Computed values

Ca4Fe9O17 [P1] by r2SCAN+U (remark: the magnetic order is undecided) → magnetic moment per formula unit 0.00 μB
Sb2O3 [Fd-3m] by r2SCAN+rVV10 → magnetic moment per formula unit 0.00 μB
LiFeS2 [Cm] by DFT-r2SCAN → magnetic moment per formula unit 0.00 μB
aluminum tantalate [P3121] by DFT-r2SCAN → magnetic moment per formula unit 0.00 μB
Rb2K7B2H8 [I-4m2] by DFT-PBEsol → magnetic moment per formula unit 0.00 μB
RaPdCd [P-62m] by DFT-PBE → magnetic moment per formula unit 0.00 μB
Bi2CsClF6 [P-3m1] by r2SCAN+rVV10 → magnetic moment per formula unit 0.00 μB
TiZr2Cr2O12 [P-1] by DFT-r2SCAN → magnetic moment per formula unit 0.00 μB
Rh3Mn2Sb [P-3m1] by DFT-r2SCAN → magnetic moment per formula unit 9.99 μB
Ir2OS3 [R3m] by r2SCAN+rVV10 → magnetic moment per formula unit 0.00 μB
UPSe [P4/nmm] by DFT-HSE06 → magnetic moment per formula unit 2.18 μB
ScRuBi2O6 [R3] by DFT (LDA) (remark: another spin order may be lower) → magnetic moment per formula unit 1.00 μB
BiPt4Mn4Sb3 [P-43m] by DFT-HSE06 (remark: another spin order may be lower) → magnetic moment per formula unit 16.95 μB
CdNaSbS3 [C2/c] by DFT-r2SCAN → magnetic moment per formula unit 0.00 μB
Al2IrNiFe2Mn2 [P-4m2] by DFT-r2SCAN → magnetic moment per formula unit 0.00 μB
Sc3SiC3 [P63mc] by DFT-r2SCAN → magnetic moment per formula unit 0.00 μB
IrNiAsO6 [P-31c] by r2SCAN+U → magnetic moment per formula unit 0.00 μB
GaZnV [P63/mmc] by OFR2 (remark: another spin order may be lower) → magnetic moment per formula unit 1.22 μB
K2VBr4 [Cmmm] by r2SCAN+U+rVV10 → magnetic moment per formula unit 3.00 μB
C15 Pt2La [Fd-3m] by BEEF-vdW → magnetic moment per formula unit 0.00 μB
Sn2InSb [Pmma] by r2SCAN+rVV10 → magnetic moment per formula unit 0.00 μB
In6Se7 [P21/m] by r2SCAN+rVV10 → magnetic moment per formula unit 0.00 μB
OsLi2O4 [C2/m] by DFT-r2SCAN → magnetic moment per formula unit 0.00 μB
GdIBrCl [C2/m] by r2SCAN+rVV10 (remark: the magnetic order is undecided) → magnetic moment per formula unit 7.0 μB